Simulation summary

1. Sr2LaAlGe2O9 (Cmcm): r2SCAN meta-GGA unit-cell volume 928.8 Å³, number of atoms in the cell 60, volume per atom 15.48 Å³